Simulation summary

Sc2RhPd [P4/mmm, No. 123]
functional: r²SCAN
unit-cell volume (Z = 1): 68.80 Å³

LaZnIn [C2/m]
functional: r2SCAN+D3(BJ)
volume of the unit cell (12 atoms): 298.7 Å³

Y2Pt2AgPb2 [P-4m2, No. 115]
functional: r²SCAN
volume of the unit cell (7 atoms): 159.2 Å³
volume per atom: 22.75 Å³

HgBrI [P-4m2, No. 115]
functional: LDA
conventional cell volume (6 atoms): 201.4 Å³
volume per atom: 33.56 Å³

cesium potassium antimonide [Fm-3m, No. 225]
functional: r2SCAN+rVV10
unit cell volume (16 atoms): 624.3 Å³

Ni8CAs [P4/mmm]
functional: MACE-MPA-0 (machine-learned potential)
unit cell volume: 129.7 Å³
number of atoms in the cell: 10

Nb3MoSi2Ge2 [Pmm2, No. 25]
functional: HSE06
unit cell volume: 128.1 Å³
number of atoms in the cell: 8

MgCd2PI3 [Pm, No. 6]
functional: r2SCAN+rVV10
unit-cell volume: 246.0 Å³
number of formula units Z: 1

Sn2GeSi7C2 [Cm, No. 8]
functional: r²SCAN
cell volume: 442.1 Å³
number of formula units Z: 2

MgRhNiIn [F-43m]
functional: PBEsol
volume of the unit cell: 238.1 Å³
number of atoms in the cell: 16

Cs2CeNdS4 [P-3m1, No. 164]
functional: r2SCAN+rVV10
unit cell volume: 248.7 Å³
number of formula units Z: 1
volume per atom: 31.09 Å³

La2AgHg [Fm-3m]
functional: HSE06
volume of the conventional unit cell: 466.3 Å³
number of formula units Z: 4

LiSr3BeAs3 [P2_1/m, No. 11]
functional: r2SCAN+rVV10
unit cell volume: 399.2 Å³
number of atoms in the cell: 16

PtCoGeSi [Pm]
functional: SevenNet-0 (machine-learned potential)
unit-cell volume: 112.5 Å³
number of atoms in the cell: 8
volume per atom: 14.07 Å³

SrMgPdSi2 [I-4m2, No. 119]
functional: r2SCAN+D3(BJ)-ATM
cell volume V (Z = 2): 195.1 Å³

Cs5CBr4 [P-1, No. 2]
functional: r²SCAN
unit cell volume (Z = 2): 816.2 Å³

MgAgCl3 [P-31m]
functional: PET-OMat-S (machine-learned potential)
volume of the unit cell (10 atoms): 252.0 Å³

CoMn2Ti2S8 [C2/m, No. 12]
functional: r²SCAN
unit-cell volume (Z = 2): 457.1 Å³

LiPd [P-6m2, No. 187]
functional: r²SCAN
cell volume (Z = 1): 27.67 Å³
volume per atom: 13.84 Å³

ScZrRuAu [P4mm, No. 99]
functional: PBEsol
unit-cell volume: 71.22 Å³
number of atoms in the cell: 4

Ag2CdSiSTe3 [Cm, No. 8]
functional: PET-MAD-S 1.6 (machine-learned potential)
volume of the unit cell (Z = 2): 463.3 Å³

SrCu2SiS4 [I-42m, No. 121]
functional: PBEsol
cell volume (Z = 2): 307.0 Å³

Y2Sc2CAs2 [I4/mmm, No. 139]
functional: r²SCAN
unit-cell volume (14 atoms): 282.4 Å³

LuOs2As2 [I4/mmm, No. 139]
functional: r2SCAN+rVV10
unit cell volume (10 atoms): 171.8 Å³
volume per atom: 17.18 Å³